{"formula": "Si2N3H (silicon nitride imide)", "sg": "Cmc21, no. 36", "xc": "the RPA on the volume (on r2SCAN's orbitals)", "V_RPA [Å³ per atom]": 10.04}